Simulation summary

Formula, Space group, Case, Method, Result
C19H19NS, P21, -, HSE06 hybrid DFT, calculated least direct gap 4.03 eV; calculated band gap with spin-orbit coupling 3.95 eV
PbMg2O4, "Imma, No. 74", -, HSE06 hybrid DFT, calculated band gap 2.5 eV
V(OH)3, "P-1, No. 2", -, r2SCAN+U, energy above hull 0.0 meV/atom; density 3.11 g/cm³
ordered ZnSe0.8S0.2, "R3m, No. 160", -, r2SCAN meta-GGA, distance to the next valence band 0.00 eV
leiteite (ZnAs2O4), -, negative charge carriers (e⁻), HSE06 with spin–orbit coupling, Seebeck coefficient at 300 K (doping 1e+18 per cm³) -601 μV/K; Seebeck coefficient at 300 K (doping 1e+19 per cm³) -403 μV/K; Seebeck coefficient at 300 K (doping 1e+20 per cm³) -208 μV/K; Seebeck coefficient at 300 K (doping 1e+21 per cm³) -58 μV/K
SrPd2In, "P6_3/mmc, No. 194", uniaxial strain ∥ [11-20]: -1%, HSE06 hybrid DFT, "density of states within about 0.2 eV of the Fermi level 0.376 states/eV per atom; energy relative to the unstrained cell 0.965 meV/atom; uniaxial stress, positive in tension -1.190 GPa"
BiMgO3, "R3, No. 146", -, perturbation theory (r2SCAN), "electronic permittivity, as AMSET was given it 5.1"
CsOsHBr6, "P-1, No. 2", -, r2SCAN+rVV10, net magnetic moment 0.0 μB/atom
LaSn3Se6, "P2_1/m, No. 11", -, r2SCAN+rVV10, mean Bader basin volume (La) 21.4 Å³; mean Bader basin volume (Sn) 20.9 Å³; mean Bader basin volume (Se) 30.9 Å³
AsPS4, "P-1, No. 2", -, r2SCAN+rVV10, energy above hull 0.0 meV/atom; cohesive energy 3.39 eV/atom; density 2.66 g/cm³
Y3MnAl3Si2, "P-62m, No. 189", -, r2SCAN meta-GGA, formation energy -0.7 eV/atom
Sc6Se2S3, "C2/m, No. 12", "(1 3 1) facet, Sc6Se2S3 termination above Sc6Se2S3", r2SCAN meta-GGA, outer atoms move out from slab middle (S) 0.17 Å; outer atoms move out from slab middle (Se) 0.29 Å
Tl2CdF8, C2/m, -, HSE06 hybrid DFT, calculated least direct gap 3.58 eV; calculated band gap with spin-orbit coupling 3.57 eV; calculated least direct gap with spin-orbit coupling 3.57 eV
Sr4Rh, "Cmce, No. 64", -, r2SCAN+rVV10, elastic constant (C44) 6.4 GPa; elastic constant (C55) 11.1 GPa; elastic constant (C66) 7.9 GPa
β-AlInxGa1−xO3 (x = 0.25)/β-(InxGa1−x)2O3 (x = 0.125) on β-Ga2O3(001), -, -, a dielectric-dependent hybrid with spin–orbit coupling, electron barrier from the first layer into the second -0.701 eV; calculated first layer's gap 5.706 eV; calculated second layer's gap 4.863 eV
LiInSnSe4, I212121, (011) surface, r2SCAN meta-GGA, surface energy 0.4 J/m2